Simulation summary

## Zn<sub>3</sub>NiTiSiO<sub>8</sub> [R3m]
DFT (PBE) results
remark: another spin order may be lower
magnetic moment per formula unit: 2.00 μB

## Pt<sub>3</sub>Te<sub>2</sub> [R32]
r²SCAN+rVV10 results
total magnetic moment per formula unit: 0.00 μB

## LiYCo<sub>6</sub>O<sub>8</sub> [R3]
r2SCAN meta-GGA results
magnetic moment: 0.00 μB/formula unit

## AuCr<sub>2</sub>FeO<sub>4</sub> [C2/m]
HSE06 hybrid DFT results
remark: another spin order may be lower
magnetic moment: 9.01 μB/formula unit

## CoBeB [Fmmm]
r2SCAN meta-GGA results
magnetic moment per formula unit: 0.00 μB

## NaMnSb [P4/nmm]
r2SCAN meta-GGA results
remark: not the ground state
net moment: 4.98 μB/formula unit

## BaIn<sub>4</sub>Te<sub>7</sub> [Pmn2<sub>1</sub>]
r²SCAN+rVV10 results
magnetic moment: 0.00 μB/formula unit

## Ca<sub>2</sub>CoO<sub>3</sub> [P-3m1]
r2SCAN meta-GGA results
remark: another spin order may be lower
net moment: 3.0 μB/formula unit

## Fe2Ni8In [C2/m]
r2SCAN meta-GGA results
total magnetization: 10.62 μB per formula unit

## ErLuNi<sub>2</sub>I [P6<sub>3</sub>mc]
r2SCAN meta-GGA results
remark: 4f moments left out
total magnetic moment: 0.1 μB/formula unit

## GdY<sub>3</sub>Ir<sub>6</sub>Ga<sub>2</sub> [R3m]
HSE06 hybrid DFT results
remark: another spin order may be lower
total spin moment: 7.08 μB per formula unit

## YAu<sub>2</sub>Al [P6<sub>3</sub>/mmc]
r2SCAN meta-GGA results
net magnetic moment: 0.00 μB/formula unit

## CrHf(BO<sub>3</sub>)<sub>2</sub> [P-1]
DFT (PBE) results
magnetic moment per formula unit: 0.00 μB

## BaCu<sub>3</sub>O<sub>4</sub> [Cmmm]
DFT (PBEsol) results
remark: doubtful
total magnetic moment: 0.45 μB per formula unit

## Cl₂K₃RbS₃ [Pmn2₁]
r²SCAN+rVV10 results
total spin moment per formula unit: 0.00 μB

## OsOCl<sub>4</sub> [I4]
DFT (PBE) results
net moment per formula unit: 0.00 μB

## Cs5CoSO2 [P4/mmm]
DFT (PBEsol) results
remark: another spin order may be lower
net magnetic moment: 2.00 μB/formula unit

## Rb2NaLuF6 [Fm-3m]
DFT (PBE) results
magnetic moment: 0.00 μB per formula unit

## Ni<sub>3</sub>Sb<sub>2</sub>O<sub>7</sub> [Cmc2<sub>1</sub>]
r2SCAN meta-GGA results
total magnetization: 0.00 μB per formula unit

## DyVO<sub>4</sub> [P2<sub>1</sub>/c]
r2SCAN meta-GGA results
remark: 4f moments left out
total magnetization: 0.00 μB per formula unit

## CrTeO4F [C2/c]
PBE+U results
net magnetic moment: 0.00 μB per formula unit

## CrIr<sub>4</sub>Rh<sub>2</sub>Pd [P-4m2]
vdW-DF results
remark: another spin order may be lower
total magnetic moment: 0.58 μB per formula unit

## Pt<sub>2</sub>CoPdNi<sub>12</sub> [Fmm2]
r2SCAN meta-GGA results
remark: another spin order may be lower
net magnetic moment: 12.05 μB/formula unit

## NaLa<sub>3</sub>SnS<sub>7</sub> [P6<sub>3</sub>]
r²SCANh results
magnetic moment per formula unit: 0.00 μB

## Hf5TiC5 [C2/m]
r2SCAN meta-GGA results
magnetic moment per formula unit: 0.00 μB

## MnCo<sub>2</sub>Ga<sub>4</sub> [P4/mmm]
r2SCAN meta-GGA results
net magnetic moment: 0.00 μB/formula unit

## C12H12N2O16Yb2 [P-1]
r²SCAN+rVV10 results
total magnetization: 0.00 μB per formula unit

## CrAg<sub>3</sub>S<sub>4</sub> [P-43m]
HSE06 hybrid DFT results
remark: another spin order may be lower
magnetic moment: 1.96 μB/formula unit

## In2Ge3N4 [P-3m1]
r2SCAN meta-GGA results
M<sub>tot</sub> per f.u.: 0.00 μB

## CrAu2 [I4/mmm]
r²SCAN+SOC results
net magnetic moment: 0.00 μB per formula unit

## Ba<sub>3</sub>Ga<sub>4</sub>Si<sub>2</sub> [P-62m]
r2SCAN meta-GGA results
magnetic moment: 0.00 μB/formula unit

## L12 CrNi<sub>3</sub>
HSE06 hybrid DFT results
total spin moment: 5.01 μB/formula unit